Simulation summary

Calculations on CaYO<sub>4</sub> in Cm with MACE-MPA-0 (machine-learned potential) yield a volume of the conventional unit cell (Z = 2) of 170.5 Å³ and a volume per atom of 14.21 Å³. Calculations on aluminum tetraoxycarbide in I-4 with HISS yield a volume of the conventional unit cell of 207.9 Å³, a number of atoms in the cell of 18 and a volume per atom of 11.55 Å³. With DFT (PBEsol), we obtain for HfZr3O8 in Pm a volume of the conventional unit cell of 118.6 Å³ and a number of formula units Z of 1. Calculations on Ca<sub>3</sub>YCr<sub>4</sub>O<sub>12</sub> in Pm with PBE+U yield a volume of the conventional unit cell (20 atoms) of 220.6 Å³. Calculations on Zr2Ta3NbN2 in P4mm with DFT (PBEsol) yield a volume of the conventional unit cell (8 atoms) of 120.3 Å³. Calculations on scandium(III) selenide in C2/m with DFT (PBEsol) yield a volume of the conventional unit cell (Z = 4) of 467.9 Å³. Calculations on HfSn<sub>2</sub>GeO<sub>8</sub> in Cmmm with MS1 yield a volume of the conventional unit cell of 278.3 Å³ and a number of formula units Z of 2. Calculations on molybdenum in Fm-3m with DFT (PBEsol) yield a volume of the conventional unit cell (4 atoms) of 62.19 Å³ and a volume per atom of 15.55 Å³. With PBE+D3(BJ), we obtain for RhSe2 in P-3m1 a volume of the conventional unit cell (3 atoms) of 56.61 Å³. Calculations on ordered Hf<sub>0.25</sub>Zr<sub>0.75</sub>N in Pm-3m with DFT (PBEsol) yield a volume of the conventional unit cell (8 atoms) of 93.47 Å³. Calculations on cesium thallium trichloride in Fm-3m with PET-OMat-S (machine-learned potential) yield a volume of the conventional unit cell (Z = 8) of 1454 Å³. Calculations on HfZr2TiSe8 in P2/m with r2SCAN+D3(BJ) yield a volume of the conventional unit cell of 294.1 Å³ and a number of formula units Z of 1.